Formula	Space group	System	Functional	Remark	Result
an amorphous solid of 33.9% Na2O, 66.1% SiO2 by moles	-	-	r2SCAN+rVV10	a learned potential made the glass	harmonic heat capacity (500 K) 1.03 J/(g K); harmonic heat capacity (600 K) 1.08 J/(g K)
Ba₄MgU₃O₁₂	C2/m	-	r2SCAN+U	-	mean Bader basin volume (Ba) 23.7 Å³; mean Bader basin volume (Mg) 5.4 Å³; mean Bader basin volume (U) 15.3 Å³; mean Bader basin volume (O) 14.9 Å³
Cu2SnF8	C2/m	-	DFT (r2SCAN)	-	bulk modulus 59 GPa
PbSnV₂O₈	C2/m	-	DFT (r2SCAN)	-	formation energy -2.2 eV per atom
Au2GeSiS4	Fmm2	-	DFT (PBEsol)	-	electron effective mass 0.45 electron masses
zinc-blende ZnSe	F4̄3m	Co incorporated on the Zn sublattice (Co_Zn)	r2SCAN with HSE06 band edges	further charges may be stable	zero phonon line (hole capture at charge -1) 2.21 eV; relaxation energy (hole capture at charge -1) 0.21 eV; mean phonon energy (hole capture at charge -1) 21 meV; lower bound on the Huang Rhys factor (hole capture at charge -1) 10.1; classical barrier to nonradiative capture (hole capture at charge -1) 4.69 eV; emission peak if radiative (hole capture at charge -1) 2.00 eV
Ni2HfGe	P63/mmc	-	DFT (r2SCAN)	-	permittivity at 633 nm (ε1) 9.0; permittivity at 633 nm (ε2) 14
trisodium borate(102̄)	P2₁/c	-	DFT (r2SCAN)	-	surface ionization energy 3.8 eV